Computed values

Compound & Symmetry & Case & Functional & Cubic force at classical thermal amplitudes (% of harmonic) & % of heat-carrying phonon scattering from 4ph processes \\
\hline
scandium aluminum nitride (ScAl$_7$N$_8$) & Cm, no. 8 & evaluated at temperature T = 300 K & r2SCAN meta-GGA & 12 & 2 \\